compound & space group & case & method & remark & result \\
\hline
rhombohedral Mo1 O6 Ti1 V2 & R3, No. 146 & - & r2SCAN & doubtful & largest local spin magnetic moment μ$_{spin}$ 1.724 Bohr magnetons \\
monoclinic Li2 Pa1 Rb2 Te4 & C2/m, No. 12 & - & r2SCAN+rVV10 shifted to the HSE06 gap & - & refractive index n for 589 nm light polarised at 6° to the c axis 2.31; index of refraction at 589 nm approximately perpendicular to the bc-plane 2.41; real part of the refractive index for E ∥ b at 589 nm 2.43 \\
tetragonal Cu2 Hg1 S4 Si1 & I$\bar{4}$2m, No. 121 & conduction-band electrons & r2SCAN+SOC & The undoped crystal's own electrons and holes change the coefficient by 10 μV/K or more up to 10¹⁸ per cm³ at 900 K, and the second set's often at heavier doping and lower temperature too. Those values hang on the gap, and on giving electrons and holes the same relaxation time. r2SCAN usually makes a gap too narrow. HSE06 gives these bands a gap of 1.56 eV & thermoelectric power at 900 K and a carrier density of 1e+18 cm⁻³ -311 μV K⁻¹; thermoelectric power at 900 K and a carrier density of 1e+19 cm⁻³ -275 μV K⁻¹; thermoelectric power at 900 K and a carrier density of 1e+20 cm⁻³ -153 μV K⁻¹ \\
BaRh2O6 & P-31m & - & r2SCAN & - & worst-axis ρ$_{0λ}$ 347 ×10⁻¹⁶ Ω m² \\
hexagonal In1 N2 S1 Sc4 & P$\bar{6}$m2, No. 187 & - & r2SCAN & - & plasma frequency ω$_p$ 3.63 eV; rms electron group velocity at E$_F$ 4.18 ×10⁵ m/s; ρλ 16.5 ×10⁻¹⁶ Ω m²; min. plasma freq. 1.02 eV; max. plasma freq. 4.39 eV; best-axis ρλ 11.3 ×10⁻¹⁶ Ω m² \\
tetragonal LaOF & - & S at the F position, at the defect's most favorable μ limit & r2SCAN with HSE06 band edges & - & formation energy at the VBM for charge state 0 2.65 eV; formation energy at the VBM for charge state -1 4.32 eV \\
wurtzite ZnTe & - & conduction-band electrons & r2SCAN+SOC & - & thermoelectric power at 300 K and a carrier density of 1e+18 cm⁻³ -235 μV K⁻¹; thermoelectric power at 300 K and a carrier density of 1e+19 cm⁻³ -114 μV K⁻¹; thermoelectric power at 300 K and a carrier density of 1e+20 cm⁻³ -64 μV K⁻¹ \\
orthorhombic Cu2 S3 Si1 & Cmc2$_1$, No. 36 & antisite Cu on the Si sublattice & HSE06 & - & zero-phonon line for electron capture in charge state -1 1.62 eV; relaxation energy for electron capture in charge state -1 0.10 eV; vertical emission energy for radiative electron capture by the -1 state 1.52 eV; FWHM at 300 K of the luminescence from electron capture by a centre of charge -1 0.17 eV \\